Simulation summary

DFT (r2SCAN) predicts that non-crystalline Ge–Se (35 at.% Ge and 65 at.% Se) (remark: a learned potential made the glass) has a zero-frequency dielectric constant of 8.970. DFT (r2SCAN) predicts that non-crystalline Ge–As–S (19 at.% Ge, 39 at.% As and 42 at.% S) (remark: a learned potential made the glass) has a zero-frequency dielectric constant of 9.959. DFT (r2SCAN) gives non-crystalline AlSiBBaOx (Al:Si:B:Ba = 32:30:22:16) (remark: a learned potential made the glass) a zero-frequency dielectric constant of 6.78. DFT (r2SCAN) gives non-crystalline In-Zn-Ga-O (cation ratio In:Zn:Ga = 34:34:32) (remark: a learned potential made the glass) a zero-frequency dielectric constant of 13.846. DFT (r2SCAN) gives amorphous In46Zn36Sn18 oxide (remark: a learned potential made the glass) a zero-frequency dielectric constant of 14.880. DFT (r2SCAN) gives non-crystalline Ge–As–Te–Se (15 at.% Ge, 21 at.% As, 49 at.% Te and 15 at.% Se) (remark: a learned potential made the glass) a zero-frequency dielectric constant of 19.9. DFT (r2SCAN) gives non-crystalline HfYTaOx (Hf:Y:Ta = 44:36:20) (remark: a learned potential made the glass) a zero-frequency dielectric constant of 18.931. DFT (r2SCAN) gives non-crystalline hafnium strontium oxide (Sr/(Hf+Sr) = 0.16) (remark: a learned potential made the glass) a zero-frequency dielectric constant of 18.828. DFT (r2SCAN) gives non-crystalline BaSiAlMgOx (Ba:Si:Al:Mg = 31:30:26:13) (remark: a learned potential made the glass) a zero-frequency dielectric constant of 9.581. DFT (r2SCAN) predicts that non-crystalline TiAlZrOx (Ti:Al:Zr = 39:32:29) (remark: a learned potential made the glass) has a zero-frequency dielectric constant of 19.637. DFT (r2SCAN) predicts that non-crystalline Si₀.₆₈₇C₀.₁₈₁N₀.₁₃₃:H (17 at.% H, density 2.375 g/cm³) (remark: a learned potential made the glass) has a zero-frequency dielectric constant of 11.633. DFT (r2SCAN) gives non-crystalline Ge–Sb–Te (7 at.% Ge, 38 at.% Sb and 55 at.% Te) (remark: a learned potential made the glass) a zero-frequency dielectric constant of 50.848.